Cs3Fe2Cl9 in P-3m1, element: Fe; r2SCAN+U+V (U and V by linear response); DFT+U+V bandgap Eg (r2SCAN functional) 2.29 eV
Mn2CrI6 in P21/c, element: Cr; r2SCAN+U+V (U and V by linear response); DFT+U+V bandgap Eg (r2SCAN functional) 2.28 eV
La2NiO4 in I4/mmm, element: Ni; r2SCAN+U+V (U and V by linear response); DFT+U+V bandgap Eg (r2SCAN functional) 2.30 eV; vs measured: band gap 4.0 eV (K2NiF4 type)